PbBi15Mg8Te32 (lead bismuth magnesium telluride) (Cm) / r2SCAN+rVV10 / cell volume: 3632 Å³ / number of formula units Z: 2
AgMgBeAlTe4 (I-4) / r2SCAN+rVV10 / cell volume: 460.8 Å³ / number of atoms in the cell: 16
ZnSe (zinc selenide) / MACE-MPA-0 (machine-learned potential) / cell volume (8 atoms): 189.9 Å³
LuSnTaO6 (lutetium tin tantalum oxide) (P2_1/c) / DFT (r2SCAN) / cell volume: 439.6 Å³ / number of formula units Z: 4 / volume per atom: 12.21 Å³
VWO4 (vanadium tungsten oxide) (I-4m2) / MS2 / cell volume: 123.4 Å³ / number of atoms in the cell: 12 / volume per atom: 10.28 Å³
ScInO3 (scandium indium oxide) (P6_3/mmc) / DFT (r2SCAN) / cell volume: 128.0 Å³ / number of atoms in the cell: 10 / volume per atom: 12.80 Å³
Ca2AuAs (Fm-3m) / DFT (r2SCAN) / cell volume: 377.0 Å³ / number of atoms in the cell: 16
Na2O (Fm-3m) / rev-vdW-DF2 / cell volume (12 atoms): 170.6 Å³ / volume per atom: 14.22 Å³